Simulation summary

| Crystal | Method | Result |
|---|---|---|
| GaAs₁₋ₓPₓ (x = 0.75)–InₓAl₁₋ₓP (x = 0.0625) heterointerface, strained to AlP₀.₇₅Sb₀.₂₅ (001) | HSE06 + spin-orbit coupling | electron barrier from GaAs₀.₂₅P₀.₇₅ into In₀.₀₆₂₅Al₀.₉₃₇₅P -0.408 eV; hole barrier from GaAs₀.₂₅P₀.₇₅ into In₀.₀₆₂₅Al₀.₉₃₇₅P 0.668 eV; calculated band gap of GaAs₀.₂₅P₀.₇₅ 1.68 eV; calculated band gap of In₀.₀₆₂₅Al₀.₉₃₇₅P 1.94 eV |
| Si₁₋ₓGeₓ (x = 0.03125)–Si₁₋ₓGeₓ (x = 0.59375) heterointerface, strained to Si (001) | HSE06 + spin-orbit coupling | electron barrier from Si₀.₉₆₈₇₅Ge₀.₀₃₁₂₅ into Si₀.₄₀₆₂₅Ge₀.₅₉₃₇₅ 0.203 eV; hole barrier from Si₀.₉₆₈₇₅Ge₀.₀₃₁₂₅ into Si₀.₄₀₆₂₅Ge₀.₅₉₃₇₅ -0.587 eV; calculated band gap of Si₀.₉₆₈₇₅Ge₀.₀₃₁₂₅ 1.097 eV; calculated band gap of Si₀.₄₀₆₂₅Ge₀.₅₉₃₇₅ 0.713 eV |
| Hg₀.₃₇₅Cd₀.₆₂₅Se₀.₆₂₅Te₀.₃₇₅–Hg₀.₂₅Zn₀.₀₆₂₅Cd₀.₆₈₇₅Te heterointerface, strained to CdTe (001) | HSE06 + spin-orbit coupling | electron barrier from Hg₀.₃₇₅Cd₀.₆₂₅Se₀.₆₂₅Te₀.₃₇₅ into Hg₀.₂₅Zn₀.₀₆₂₅Cd₀.₆₈₇₅Te 0.554 eV; hole barrier from Hg₀.₃₇₅Cd₀.₆₂₅Se₀.₆₂₅Te₀.₃₇₅ into Hg₀.₂₅Zn₀.₀₆₂₅Cd₀.₆₈₇₅Te -0.126 eV; calculated band gap of Hg₀.₃₇₅Cd₀.₆₂₅Se₀.₆₂₅Te₀.₃₇₅ 0.393 eV; calculated band gap of Hg₀.₂₅Zn₀.₀₆₂₅Cd₀.₆₈₇₅Te 0.821 eV |
| GaAs₁₋ₓSbₓ (x = 0.75)–In₀.₂₅Al₀.₂₅Ga₀.₅As heterointerface, strained to InP (001) | HSE06 + spin-orbit coupling | electron barrier from GaAs₀.₂₅Sb₀.₇₅ into In₀.₂₅Al₀.₂₅Ga₀.₅As -0.267 eV; hole barrier from GaAs₀.₂₅Sb₀.₇₅ into In₀.₂₅Al₀.₂₅Ga₀.₅As 0.677 eV; calculated band gap of GaAs₀.₂₅Sb₀.₇₅ 0.634 eV; calculated band gap of In₀.₂₅Al₀.₂₅Ga₀.₅As 1.044 eV |